DFT results

Formula; Space group; Functional; Result
MoSSe; P-6m2, No. 187; PBE+D3(BJ); "cell volume V 110.7 Å³; number of atoms in the cell 6"
alamosite (lead metasilicate); -; r2SCANh; "unit cell volume 894.6 Å³; number of atoms in the cell 60; volume per atom 14.91 Å³"
Pb3SiGe4; Amm2, No. 38; DFT (r2SCAN); volume of the conventional unit cell (16 atoms) 463.9 Å³
Cu-Y compound CuY; Pm-3m, No. 221; DFT-PBEsol; "unit cell volume 39.91 Å³; number of atoms in the cell 2"
NaSeO2F; P21/m, No. 11; DFT-PBEsol; "unit cell volume (10 atoms) 149.6 Å³; volume per atom 14.96 Å³"
Rb2Pt2Pb; Ibam; DFT (r2SCAN); volume of the unit cell (Z = 4) 722.8 Å³
LaInOSe2; Aem2, No. 39; SevenNet-l3i5 (machine-learned potential); unit cell volume (20 atoms) 469.3 Å³
Nb-Ti-Al compound NbTi2Al6; C222, No. 21; DFT (r2SCAN); "cell volume 299.9 Å³; number of formula units Z 2"
silicon monoselenide; C2/m, No. 12; DFT (LDA); "unit cell volume 198.6 Å³; number of atoms in the cell 8"
L12 CuNi3; -; PET-OMat-S (machine-learned potential); "unit cell volume 43.87 Å³; number of formula units Z 1"
SnSiO4; Cmmm, No. 65; rigid-ion Morse (force field); "conventional cell volume 121.0 Å³; number of formula units Z 2"
Ni8Bi2P (nickel bismuth phosphide); Immm, No. 71; PET-OMat-S (machine-learned potential); "unit cell volume 302.8 Å³; number of atoms in the cell 22; volume per atom 13.77 Å³"
zinc-blende mercury telluride; -; HSE06+D3; "unit cell volume 268.2 Å³; number of formula units Z 4"
BaBO3; P1, No. 1; DFT (r2SCAN); "conventional cell volume 157.2 Å³; number of formula units Z 2"
HfCo4Cu; F-43m; DFT (r2SCAN); "cell volume V (Z = 4) 301.9 Å³; volume per atom 12.58 Å³"
rock-salt CsH; Fm-3m; DFT-PBE; "cell volume 271.4 Å³; number of formula units Z 4; volume per atom 33.93 Å³"
Ta-W-Ru compound TaWRu4; Cmmm, No. 65; hybrid DFT (HSE06); conventional cell volume (12 atoms) 180.1 Å³
ZrCl3; P-31m; PBE+D3(BJ); "conventional cell volume 192.8 Å³; number of atoms in the cell 8; volume per atom 24.10 Å³"
TiTaAl4; Amm2; DFT-PBE; "volume of the unit cell 192.6 Å³; number of formula units Z 2"
ordered Ga0.25Al0.75; P21/m, No. 11; DFT-PBE; "unit cell volume 136.1 Å³; number of atoms in the cell 8; volume per atom 17.02 Å³"
ZrICl; C2/m; r2SCAN+rVV10; "conventional cell volume 323.9 Å³; number of atoms in the cell 12"
ordered YSb0.25As0.75; Pm-3m, No. 221; PET-OMAD-S (machine-learned potential); volume of the unit cell (8 atoms) 200.4 Å³
CoPd; P4/nmm; DFT-PBEsol; "unit-cell volume 50.36 Å³; number of formula units Z 2"
Al2InGa3As6; P31m; PET-MAD-S 1.6 (machine-learned potential); "unit cell volume 285.0 Å³; number of atoms in the cell 12"
SrLaLiSSe2; Cmcm, No. 63; DFT (r2SCAN); "volume of the conventional unit cell (24 atoms) 626.9 Å³; volume per atom 26.12 Å³"
PtNiAgCu5; Pmm2; EAM (force field); unit-cell volume (Z = 1) 100.6 Å³
Ru2Co3Ni2; Cm; MACE-MPA-0 (machine-learned potential); unit-cell volume (Z = 2) 166.9 Å³
hematite (ferric oxide); -; PBE+U; "unit cell volume (hexagonal axes) 313.5 Å³; number of atoms in the cell 30"
ordered PbHgS1.5Te0.5; R3m, No. 160; PET-MAD-S 1.6 (machine-learned potential); "cell volume V (hexagonal axes) 784.2 Å³; number of atoms in the cell 24"
cubic perovskite yttrium orthoaluminate; -; SevenNet-l3i5 (machine-learned potential); unit-cell volume (Z = 1) 51.44 Å³
Sb3AlSe2S2Te2; Cm, No. 8; r2SCAN+D3(BJ); "unit cell volume 552.7 Å³; number of atoms in the cell 20"
aluminum monotelluride; C2/m, No. 12; SevenNet-l3i5 (machine-learned potential); "volume of the unit cell 99.54 Å³; number of formula units Z 2"